Computed values

When Hf2Zn3Al (Pmm2) is calculated with DFT (r2SCAN), the plasma frequency is 3.91 eV, the rms Fermi velocity is 4.97 ×10⁵ m/s, the resistivity times mean free path is 16.4 ×10⁻¹⁶ Ω m², the lowest plasma frequency is 3.43 eV, the highest plasma frequency is 4.73 eV and the resistivity times mean free path along best axis is 11.6 ×10⁻¹⁶ Ω m².
When Cu5Au5Zn2 (C2/m) is calculated with DFT (r2SCAN), the plasma frequency is 7.06 eV, the rms Fermi velocity is 10.3 ×10⁵ m/s, the resistivity times mean free path is 10.7 ×10⁻¹⁶ Ω m², the lowest plasma frequency is 6.47 eV, the highest plasma frequency is 7.69 eV and the resistivity times mean free path along best axis is 9.33 ×10⁻¹⁶ Ω m².
We ran DFT (r2SCAN) on Ni3CuGa2 (P4/mmm) and found that its plasma frequency is 5.95 eV, its rms Fermi velocity is 5.92 ×10⁵ m/s, its resistivity times mean free path is 8.86 ×10⁻¹⁶ Ω m², its lowest plasma frequency is 4.62 eV, its highest plasma frequency is 6.51 eV and its resistivity times mean free path along best axis is 7.36 ×10⁻¹⁶ Ω m².
When Ti5VGa2 (P-4m2) is calculated with DFT (r2SCAN), the plasma frequency is 1.79 eV, the rms Fermi velocity is 1.38 ×10⁵ m/s, the resistivity times mean free path is 23.4 ×10⁻¹⁶ Ω m², the lowest plasma frequency is 1.75 eV, the highest plasma frequency is 1.81 eV and the resistivity times mean free path along best axis is 23.3 ×10⁻¹⁶ Ω m².
When LiCa2Ge3 (Pnnm) is calculated with DFT (r2SCAN), the plasma frequency is 2.65 eV, the rms Fermi velocity is 6.06 ×10⁵ m/s, the resistivity times mean free path is 42.7 ×10⁻¹⁶ Ω m², the lowest plasma frequency is 0.68 eV, the highest plasma frequency is 4.08 eV and the resistivity times mean free path along best axis is 18.1 ×10⁻¹⁶ Ω m².
When SnV5(PO4)6 (P1) is calculated with r2SCAN+U, the plasma frequency is 0.22 eV, the rms Fermi velocity is 0.31 ×10⁵ m/s, the resistivity times mean free path is 350 ×10⁻¹⁶ Ω m², the lowest plasma frequency is 0.08 eV, the highest plasma frequency is 0.32 eV and the resistivity times mean free path along best axis is 178 ×10⁻¹⁶ Ω m².
We ran DFT (r2SCAN) on Ti4Ni15Pd (P4/mmm) and found that its plasma frequency is 2.78 eV, its rms Fermi velocity is 2.47 ×10⁵ m/s, its resistivity times mean free path is 20.7 ×10⁻¹⁶ Ω m², its lowest plasma frequency is 1.80 eV, its highest plasma frequency is 3.15 eV and its resistivity times mean free path along best axis is 15.4 ×10⁻¹⁶ Ω m².
We ran DFT (r2SCAN) on RhPd8Zn2 (C2/m) and found that its plasma frequency is 3.61 eV, its rms Fermi velocity is 2.68 ×10⁵ m/s, its resistivity times mean free path is 12.9 ×10⁻¹⁶ Ω m², its lowest plasma frequency is 2.93 eV, its highest plasma frequency is 3.96 eV and its resistivity times mean free path along best axis is 11.6 ×10⁻¹⁶ Ω m².